DFT results

crystal; space group; method; result
GaInNaI3; P2_1/m; r2SCAN+rVV10; "⟨V_Bader⟩(Na) 10.1 Å3; ⟨V_Bader⟩(In) 30.0 Å3; ⟨V_Bader⟩(Ga) 20.8 Å3; ⟨V_Bader⟩(I) 49.3 Å3"
YCeP2; R-3m; DFT (r2SCAN); "⟨V_Bader⟩(Ce) 20.5 Å3; ⟨V_Bader⟩(Y) 15.4 Å3; ⟨V_Bader⟩(P) 30.7 Å3"
Ga8Ag2Cu; Immm; DFT (r2SCAN); "⟨V_Bader⟩(Cu) 14.6 Å3; ⟨V_Bader⟩(Ag) 20.2 Å3; ⟨V_Bader⟩(Ga) 17.6 Å3"
Sr4CaSe5; I4/mmm; r2SCAN+rVV10; "⟨V_Bader⟩(Sr) 19.2 Å3; ⟨V_Bader⟩(Ca) 14.8 Å3; ⟨V_Bader⟩(Se) 40.7 Å3"
SrZn2Bi2; Fmmm; r2SCAN+rVV10; "⟨V_Bader⟩(Sr) 21.8 Å3; ⟨V_Bader⟩(Zn) 20.7 Å3; ⟨V_Bader⟩(Bi) 35.5 Å3"
zircon gadolinium vanadate; -; DFT (r2SCAN); "⟨V_Bader⟩(Gd) 13.9 Å3; ⟨V_Bader⟩(V) 7.5 Å3; ⟨V_Bader⟩(O) 15.3 Å3"
ScGeTe4; Cmc2_1; r2SCAN+rVV10; "⟨V_Bader⟩(Sc) 11.7 Å3; ⟨V_Bader⟩(Ge) 20.6 Å3; ⟨V_Bader⟩(Te) 36.5 Å3"
SnGa2In2; C2/m; DFT (r2SCAN); "⟨V_Bader⟩(In) 24.9 Å3; ⟨V_Bader⟩(Ga) 20.4 Å3; ⟨V_Bader⟩(Sn) 28.2 Å3"